Calculated properties

formula & symmetry & method & result \\
\hline
tetragonal Pd$_{4}$Ni & #139 & DFT (PBEsol) & volume of the unit cell 138.0 Å³; number of atoms in the cell 10 \\
tetragonal SrHfPdAs2 & I-4m2 & r2SCAN+rVV10 & volume of the unit cell 225.7 Å³; number of formula units Z 2; volume per atom 22.57 Å³ \\
Cs2NaInI4 & P2/m & SevenNet-l3i5 (machine-learned potential) & volume of the unit cell 393.5 Å³; number of atoms in the cell 8 \\
LaPd8Ga4 & I4/mmm & r2SCAN meta-GGA & volume of the unit cell (26 atoms) 419.4 Å³ \\
Mn2RhPd & Cmmm & r2SCAN meta-GGA & volume of the unit cell (8 atoms) 114.3 Å³ \\
orthorhombic Li$_{2}$ScNiAl$_{2}$ & #63 & DFT (PBE) & volume of the unit cell (24 atoms) 423.6 Å³ \\
monoclinic CdBr$_{3}$ & #5 & HSE12 & volume of the unit cell 666.5 Å³; number of formula units Z 4 \\
La4PS7 & P-4m2 & HSE06 hybrid DFT & volume of the unit cell 268.6 Å³; number of atoms in the cell 12; volume per atom 22.38 Å³ \\